r²SCAN predicts that Ti3Sn (space group Pm-3m, No. 221) (biaxial ε_∥ = +1.6%, (001) plane) has a lowest zone-center optical phonon frequency (negative if imaginary) of 151.6 cm^-1.
HSE06+SOC gives electron transport in AgP3S6 (space group P2/c, No. 13) a (PF/τ)_max (300 K) of 11 ×10¹⁰ W/(m K² s), a (PF/τ)_max (600 K) of 24 ×10¹⁰ W/(m K² s) and a (PF/τ)_max (900 K) of 32 ×10¹⁰ W/(m K² s).